Simulation summary

crystal, symmetry, theory, total spin moment [μB/formula unit]
RbCoRuF6, P-1, r2SCAN+U, 1.00
CrSeTe, P3m1, mBEEF, 2.49